Q: What does GGA-PBE give for spinel CdAl2S4 in Fd-3m?
A: The net magnetic moment is 0.00 μB/formula unit.

Q: What does r²SCAN give for Sb3AsS6 in Pmc2_1?
A: The net magnetic moment is 0.00 μB/formula unit.

Task: estimate the r²SCAN result for intermetallic LiYPb in P6_3mc.
Answer: net magnetic moment 0.00 μB/formula unit

Task: estimate the r2SCAN+U result for Co2TeO6 in P-31m.
Answer: net magnetic moment 0.00 μB/formula unit

Q: What does r2SCANh give for MgB2C2 in P-3m1?
A: The net magnetic moment is 0.00 μB/formula unit.

Q: What does HSE give for AgMoF8 (silver molybdenum fluoride) in I-4m2?
A: The net magnetic moment is 0.00 μB/formula unit.

Q: What does r2SCAN+rVV10 give for Mg2CdSe3 (magnesium cadmium selenide) in Cc?
A: The net magnetic moment is 0.00 μB/formula unit.

Task: estimate the r²SCAN result for KSrBi2O6 in I-42m.
Answer: net magnetic moment 0.00 μB/formula unit

Task: estimate the r2SCAN+U result for Rb2PuTa3O12 (rubidium plutonium tantalum oxide) in R-3m.
Answer: net magnetic moment 0.00 μB/formula unit

Q: What does LDA give for intermetallic Mg2Co2Pb in P4/mbm (remark: another spin order may be lower)?
A: The net magnetic moment is 1.02 μB/formula unit.

Task: estimate the HSE result for Lu2WO6 in P212121.
Answer: net magnetic moment 0.00 μB/formula unit

Task: estimate the r²SCAN result for USbS in P4/nmm.
Answer: net magnetic moment 2.83 μB/formula unit